Simulation summary

CrOF₂ in P4/mmm
functional: DFT-LDA
remark: not the ground state
formation energy per atom: -2.44 eV/atom

C₃₆H₂₀F₈N₄O₈ in P-1
functional: r²SCAN+rVV10
formation energy per atom: -0.41 eV/atom

RbKFe₂Cl₈ (rubidium potassium iron chloride) in C2/m
functional: r²SCAN+U+rVV10
formation energy per atom: -1.47 eV/atom

KPdPuSe₃ (potassium palladium plutonium selenide) in Cmcm
functional: r²SCAN+rVV10
formation energy per atom: -1.28 eV/atom

Lu₂Nb₂O₇ (lutetium niobium oxide) in Fd-3m
functional: r2SCAN meta-GGA
formation energy per atom: -3.26 eV/atom

Mn₂Au₂Te (manganese gold telluride) in P4/nmm
functional: r²SCAN+rVV10
formation energy per atom: -0.19 eV/atom

KAgCrCl₆ (potassium silver chromium chloride) in C2
functional: r²SCAN+U+rVV10
formation energy per atom: -1.27 eV/atom

Sn₅GeSi₆C₄ in Fmm2
functional: TM
remark: doubtful: it includes the strain energy of another functional's geometry
formation energy per atom: 0.53 eV/atom

AlSiTe in R-3m
functional: optB86b-vdW
formation energy per atom: -0.24 eV/atom

antifluorite Li₂Te
functional: r²SCAN+rVV10
formation energy per atom: -1.18 eV/atom
observed: formation enthalpy -85 kcal/mol (298 K)

GdNiO3 in R-3c
functional: HSE06 hybrid DFT
remark: doubtful: it includes the strain energy of another functional's geometry
formation energy per atom: -2.29 eV/atom

Hf4C2AsSe in P-6m2
functional: vdW-DF3-opt1
remark: doubtful: it includes the strain energy of another functional's geometry
formation energy per atom: -1.17 eV/atom